Calculated properties

formula & symmetry & functional & result \\
\hline
Ba16LaCu7NbTe7O48 & No. 65 & r2SCAN+U & volume of the unit cell 2242 Å³; number of formula units Z 2 \\
ordered Sn0.2Ge0.4Si0.4 & No. 44 & r2SCAN+SOC & cell volume (20 atoms) 477.4 Å³ \\
BiTeBr & P63mc & r2SCAN+D3(BJ) & conventional cell volume 211.5 Å³; number of formula units Z 2 \\
Ti4C3N & No. 123 & MS0 & cell volume V 80.04 Å³; number of atoms in the cell 8 \\
IrNiCuAl & No. 216 & PET-OMat-S (machine-learned potential) & unit cell volume (16 atoms) 202.7 Å³ \\
NiTeO3 & No. 62 & r2SCAN+U & conventional cell volume 234.8 Å³; number of formula units Z 4 \\
Be4Si2O7Cl2 & No. 36 & HSE & cell volume 691.8 Å³; number of atoms in the cell 60; volume per atom 11.53 Å³ \\
CaNiGe3 & No. 107 & r²SCAN & cell volume V 180.7 Å³; number of formula units Z 2 \\
ZnPS3 & No. 148 & SevenNet-l3i5+D3(BJ) (machine-learned potential) & unit cell volume (hexagonal axes) 566.9 Å³; number of atoms in the cell 30; volume per atom 18.90 Å³ \\
LiNaGa2S4 & No. 82 & PET-OMat-S (machine-learned potential) & cell volume V (16 atoms) 356.7 Å³ \\
IrRh4 & No. 166 & GGA-PBEsol & unit-cell volume (hexagonal axes, 15 atoms) 204.2 Å³; volume per atom 13.61 Å³ \\
MgZnSe2 & No. 160 & HSE & unit cell volume (hexagonal axes) 297.0 Å³; number of formula units Z 3 \\
V2Ni3Pt & No. 25 & r²SCAN & cell volume V (Z = 1) 72.18 Å³; volume per atom 12.03 Å³ \\
CsTl4F5 & No. 2 & r²SCAN & conventional cell volume 499.0 Å³; number of formula units Z 2 \\
K4As2Se5 & No. 14 & r2SCAN+rVV10 & unit cell volume (44 atoms) 1401 Å³; volume per atom 31.84 Å³ \\
BaIn & No. 63 & GGA-PBEsol & cell volume 302.4 Å³; number of atoms in the cell 8 \\
CsCl-type AuZn & - & r²SCAN & unit cell volume 31.52 Å³; number of atoms in the cell 2 \\
NbSi2 & No. 63 & r2SCAN-L & cell volume (12 atoms) 181.3 Å³ \\
Ag4CuAuNb2Te8 & I-4m2 & r²SCAN & unit cell volume (Z = 2) 1007 Å³ \\
RbAu(OH)4 & No. 23 & r2SCAN+rVV10 & unit cell volume (Z = 2) 226.6 Å³; volume per atom 11.33 Å³ \\
La6OsI10 & No. 2 & r2SCAN+rVV10 & unit cell volume 709.8 Å³; number of formula units Z 1; volume per atom 41.75 Å³ \\
D019 WIr3 & No. 194 & BLYP & cell volume V 124.1 Å³; number of formula units Z 2; volume per atom 15.51 Å³ \\
hexagonal-diamond Ge & No. 194 & GGA-PBE & cell volume 95.85 Å³; number of atoms in the cell 4; volume per atom 23.96 Å³ \\
MoWSe6 & No. 99 & PET-MAD-S 1.6 (machine-learned potential) & cell volume V 257.4 Å³; number of formula units Z 1 \\